Computed values

| crystal | space group | theory | result |
|---|---|---|---|
| LiTiIrSn | F-43m | r²SCAN+rVV10 | unit cell volume (16 atoms) 245.0 Å³ |
| Os2MnAl | Fm-3m | r²SCAN | volume of the conventional unit cell 212.0 Å³; number of atoms in the cell 16 |
| SrCaHf2O6 | P4/mmm | r²SCAN | unit cell volume 136.5 Å³; number of atoms in the cell 10 |
| Ca3Ag3Sb2As | P-62m | PBEsol | unit cell volume (Z = 1) 206.0 Å³ |
| Ge3Se2Br2 | C2/c | r²SCAN+rVV10 | conventional cell volume (28 atoms) 723.8 Å³ |
| matlockite-type CeOCl | - | PBEsol | cell volume V 108.0 Å³; number of atoms in the cell 6; volume per atom 18.00 Å³ |
| ZrZnAs2 | P3m1 | HSE06 | unit-cell volume 87.56 Å³; number of atoms in the cell 4 |
| Zr3MoW | Cmcm | r²SCAN | cell volume 395.1 Å³; number of formula units Z 4 |
| Cu2In5Sn | P4mm | r²SCAN | unit cell volume (8 atoms) 175.9 Å³ |
| LiYF4 | I41/a | r²SCAN+rVV10 | conventional cell volume (Z = 4) 281.7 Å³ |
| Nb2Ga | I4/mmm | PBEsol | volume of the unit cell (Z = 2) 100.5 Å³ |
| KBO2 | R-3c | r²SCAN+rVV10 | unit cell volume (hexagonal axes) 992.2 Å³; number of formula units Z 18 |
| Sc2RuIr | Fm-3m | PBEsol | unit cell volume (Z = 4) 256.3 Å³; volume per atom 16.02 Å³ |
| beta-ZnMoO4 | - | r²SCAN+rVV10 | volume of the conventional unit cell 129.2 Å³; number of atoms in the cell 12 |
| Ta2Ti2CN | Imm2 | r²SCAN | cell volume V (Z = 2) 160.7 Å³; volume per atom 13.39 Å³ |
| Ca2Rh2SnSiN2 | P21/m | r²SCAN+D3(BJ) | unit cell volume 272.2 Å³; number of formula units Z 2 |
| BaAgGa3 | Fmm2 | MACE-MPA-0 (machine-learned potential) | unit cell volume (20 atoms) 472.9 Å³ |
| ordered PbSe0.2Te0.8 | R-3m | PBEsol | conventional cell volume (hexagonal axes) 970.8 Å³; number of atoms in the cell 30 |
| CaCo3Pt4O12 | Im-3 | PBE+U | volume of the unit cell (Z = 2) 443.2 Å³ |
| CdZn3SeTe3 | Amm2 | LDA | cell volume V 427.7 Å³; number of formula units Z 2; volume per atom 26.73 Å³ |
| YAu3As2 | C2/m | PET-OMAD-S (machine-learned potential) | unit cell volume 474.0 Å³; number of formula units Z 4 |
| RaSrCo2O6 | Amm2 | r²SCAN+U | cell volume (Z = 2) 261.6 Å³ |
| rock-salt NaBr | Fm-3m | WC | conventional cell volume (Z = 4) 210.8 Å³ |
| Li3Ga2Nb4O8 | P-3m1 | r²SCAN | unit cell volume (Z = 1) 182.9 Å³; volume per atom 10.76 Å³ |
| Pt2Te | C2/m | r²SCAN | conventional cell volume (12 atoms) 232.1 Å³ |
| Lu2Sc2InN5 | R3m | vdW-DF2 | unit-cell volume (hexagonal axes) 399.5 Å³; number of atoms in the cell 30 |
| Hf3GeO8 | I-42m | r²SCAN | cell volume (Z = 2) 259.4 Å³; volume per atom 10.81 Å³ |
| Li3SnC2 | Imm2 | PBE | volume of the conventional unit cell 413.7 Å³; number of formula units Z 4; volume per atom 17.24 Å³ |
| Sc6PtP2S3 | C2/m | r²SCAN | cell volume (24 atoms) 445.9 Å³; volume per atom 18.58 Å³ |
| ZrO2 | P42/nmc | PBEsol | unit cell volume (6 atoms) 66.56 Å³ |
| LiBa2PtO6 | I4/mmm | PBEsol | unit cell volume (Z = 2) 258.2 Å³; volume per atom 12.91 Å³ |
| In2Ga2P3As | Cm | MACE-MPA-0+D3(BJ) (machine-learned potential) | volume of the unit cell 378.8 Å³; number of formula units Z 2; volume per atom 23.68 Å³ |